B2 ZrRu in Pm-3m; CHGNet 0.3.0 (machine-learned potential); cell volume V (2 atoms) 35.26 Å³; volume per atom 17.63 Å³
NbZr2O6 in #164; r²SCAN; volume of the conventional unit cell 96.73 Å³; number of formula units Z 1
Cs2SrU3Se8 in R3m; r²SCAN+rVV10; cell volume (hexagonal axes) 1659 Å³; number of formula units Z 3
Cr3Mn3B4 in #38; r²SCAN; volume of the unit cell 179.4 Å³; number of formula units Z 2
RuSn2 in #140; r²SCAN; volume of the unit cell (Z = 4) 234.8 Å³
Sr2PtZn in #11; GGA-PBEsol; volume of the unit cell (Z = 2) 220.8 Å³
BaAg2As2 in I4/mmm; r²SCAN; cell volume 235.5 Å³; number of atoms in the cell 10; volume per atom 23.55 Å³
Li5AgV2S6Se2 in #8; LDA; volume of the conventional unit cell (Z = 2) 780.7 Å³
CrNbC2 in #25; r²SCAN; unit cell volume (4 atoms) 39.77 Å³; volume per atom 9.942 Å³
Nb4Fe3Ge in Im-3m; r²SCAN; unit cell volume (16 atoms) 243.7 Å³
CrIn in #129; MACE-MPA-0 (machine-learned potential) (remark: not the ground state); conventional cell volume 74.69 Å³; number of atoms in the cell 4
InSiS3 in #162; r²SCAN+D3(BJ); volume of the conventional unit cell (Z = 2) 217.8 Å³
La2AsSe in P4/mmm; PET-MAD-S 1.6 (machine-learned potential); unit cell volume (4 atoms) 115.5 Å³; volume per atom 28.86 Å³
Hf4CO2N in #123; GGA-PBEsol; unit cell volume (16 atoms) 184.1 Å³
MgZr2N3I in #123; r²SCAN; cell volume 108.5 Å³; number of atoms in the cell 7; volume per atom 15.51 Å³
MnFePd6 in #123; GGA-PBE; cell volume 118.9 Å³; number of formula units Z 1
Br4ICl3 in Imm2; r²SCAN+D3(BJ); cell volume V (16 atoms) 495.8 Å³; volume per atom 30.99 Å³
BeHg3S4 in #121; r²SCAN; cell volume V 358.6 Å³; number of atoms in the cell 16; volume per atom 22.41 Å³
Cu2IrO4 in #10; r²SCAN; cell volume V 88.41 Å³; number of formula units Z 1; volume per atom 12.63 Å³
SrCaZrFeO6 in #216; GGA-PBE; cell volume V 490.7 Å³; number of atoms in the cell 40
SnHfGe2 in #160; r²SCAN; unit cell volume (hexagonal axes) 342.8 Å³; number of atoms in the cell 12
CdRh2O4 in Fd-3m; GGA-PBEsol; volume of the unit cell (Z = 8) 675.5 Å³
LaPdZn in P-62m; r²SCAN; unit-cell volume (9 atoms) 196.1 Å³
YCo4B in #191; GGA-PBE; volume of the unit cell (12 atoms) 148.1 Å³; volume per atom 12.34 Å³
TiTaW4 in F-43m; GGA-PBEsol; unit cell volume 406.6 Å³; number of atoms in the cell 24; volume per atom 16.94 Å³
SnSc2S2Te2 in #119; GGA-PBE; conventional cell volume 375.8 Å³; number of atoms in the cell 14; volume per atom 26.84 Å³
YGa3 in #221; LDA+U; conventional cell volume (Z = 1) 72.06 Å³
Sc2Al3SiGe in P1; SevenNet-l3i5 (machine-learned potential); unit cell volume (Z = 1) 123.0 Å³
TiMoAl6 in #12; EAM (force field) (remark: doubtful: it relaxed to a cell whose proportions differ from the given one's by over 8%); volume of the unit cell 272.1 Å³; number of atoms in the cell 16
Li3VS4 in #215; BLYP; unit cell volume (Z = 1) 223.7 Å³
Ge2Si in #225; GGA-PBE; unit cell volume 240.5 Å³; number of formula units Z 4
CaSO4 (calcium sulfate) in #198; r²SCAN; unit-cell volume (Z = 4) 386.2 Å³; volume per atom 16.09 Å³